{"formula": "C9H13Cl2N3O4PtS", "sg": "P-1", "xc": "r2SCAN+rVV10 shifted to the HSE06 gap", "theoretical onset above band gap [eV]": 0.01, "onset of direct absorption at 10 per μm [eV]": 2.82, "direct absorption at 589 nm [per μm]": 0.00, "efficiency of an ideal solar cell 0.5 μm thick by direct absorption [%]": 7.6}
{"formula": "HgCdTe2", "sg": "R3m", "xc": "r2SCAN+rVV10 shifted to the HSE06 gap", "theoretical onset above band gap [eV]": 0.04, "onset of direct absorption at 10 per μm [eV]": 1.94, "direct absorption at 589 nm [per μm]": 13, "efficiency of an ideal solar cell 0.5 μm thick by direct absorption [%]": 18.0}
{"formula": "Ga2 Sr1 Te4", "sg": "I4/m", "xc": "r2SCAN+rVV10 shifted to the HSE06 gap", "theoretical onset above band gap [eV]": 1.21, "onset of direct absorption at 10 per μm [eV]": 2.40, "direct absorption at 589 nm [per μm]": 0.25, "efficiency of an ideal solar cell 0.5 μm thick by direct absorption [%]": 7.1}
{"formula": "Ca2 Pb1 Se3", "sg": "Immm", "xc": "r2SCAN shifted to the HSE06 gap + SOC", "theoretical onset above band gap [eV]": 0.00, "onset of direct absorption at 10 per μm [eV]": 2.11, "efficiency of an ideal solar cell 0.5 μm thick by direct absorption [%]": 23.0}